Computed values

| crystal | space group | case | method | result |
|---|---|---|---|---|
| chalcopyrite BeSiAs2 | - | - | HSE06 | calculated least direct gap 1.65 eV; density 4.12 g/cm³; energy above competing phases -111 meV/atom |
| V2CrIr9 | P4/mmm, No. 123 | - | r2SCAN | states at the Fermi level 0.64 per eV per atom |
| NaLaNiH6 | P3m1 | - | HSE06 | calculated band gap 1.87 eV |
| BaNiAuSn2 | P4/nmm, No. 129 | - | r2SCAN | quadrupole coupling size (Ni) 8.14 MHz; highest NQR line (Ni) 4.07 MHz |
| YNi2In3 | Cmcm, No. 63 | - | r2SCAN | mean Bader basin volume (Y) 16.8 Å³; mean Bader basin volume (Ni) 16.1 Å³; mean Bader basin volume (In) 21.9 Å³ |
| (010)-oriented YSeO3F surface | P21/m, No. 11 | d_slab = 7.0 Å | r2SCAN | surface energy 0.46 J/m² |
| Na2Cu2ZrS4 | C2/m, No. 12 | - | r2SCAN | rms displacement at 298 K (Na, a) 0.168 Å; rms displacement at 298 K (Na, b) 0.150 Å; rms displacement at 298 K (Na, c) 0.166 Å; rms displacement at 298 K (Cu, a) 0.111 Å; rms displacement at 298 K (Cu, b) 0.119 Å; rms displacement at 298 K (Cu, c) 0.132 Å |
| Ca3W2O9 | R-3m, No. 166 | - | PBEsol | volume 11.9 Å³ per atom |